crystal & symmetry & theory & remark & magnetic moment [μB/formula unit] \\
\hline
RuCo2Ga4 & I4/mmm & PBEsol & - & 0.45 \\
ZnIn$_{2}$S$_{4}$ & P$\bar{3}$m1 & r2SCAN+rVV10 & - & 0.00 \\
Sc$_{3}$Ru$_{2}$Si$_{3}$ & Cmcm & r²SCAN & - & 0.00 \\
CsLiHgS2 & I-4m2 & r²SCAN & - & 0.00 \\
La$_{2}$MgMnO$_{6}$ & R$\bar{3}$ & r²SCAN & - & 0.00 \\
Co$_{4}$InTl & P$\bar{6}$m2 & AM05 & another spin order may be lower & 3.90 \\
CoOsF$_{6}$ & R$\bar{3}$ & PBEsol+SOC & other calculations of this phase find no net moment & 4.68 \\
VGeO4 & Cmmm & PBE & other calculations of this phase find no net moment & 0.99 \\
ErPdBi & F-43m & HSE12s & other calculations of this phase find no net moment & 3.04 \\
Sc$_{6}$Ge & P2$_{1}$ & r²SCAN & the magnetic order is undecided & 2.41 \\
LaHg4In4Pb8 & I4/m & r²SCAN & - & 0.00 \\
TlCd$_{2}$MnBr$_{8}$ & P$\bar{1}$ & r2SCAN+U+rVV10 & - & 4.00 \\
Sr$_{3}$Fe$_{2}$CuO$_{8}$ & Pmmm & PBEsol & other calculations of this phase find no net moment & 7.29 \\
Li$_{2}$CoMn$_{3}$O$_{8}$ & R$\bar{3}$m & r2SCAN+U & - & 6.00 \\
Hg3BeSe4 & I-42m & r²SCAN & - & 0.00 \\
CsNiGe$_{4}$As$_{6}$Te$_{18}$ & P$\bar{3}$m1 & r2SCAN+rVV10 & - & 0.00 \\
NaAlVO4 & I-4 & OFR2 & another spin order may be lower & 1.00 \\
Sr$_{2}$EuCaMg$_{2}$ & I4/mmm & HSE06 & not the ground state & 7.84 \\
Ti$_{3}$Se$_{4}$Br$_{2}$ & C2/m & PBEsol & - & 0.00 \\
Zr2VSe3Te3 & P3m1 & r2SCAN+rVV10 & another spin order may be lower & 1.22 \\
CuAl2Cl8 & P21/c & r2SCAN+U+rVV10 & - & 1.00 \\
Y$_{5}$Mo$_{2}$O$_{12}$ & C2/m & r²SCAN & the magnetic order is undecided & 1.00 \\
InAlSe$_{2}$ & I4/mcm & r2SCAN+rVV10 & - & 0.00 \\
Eu2SiS4 & P21/m & r²SCAN & - & 14.0 \\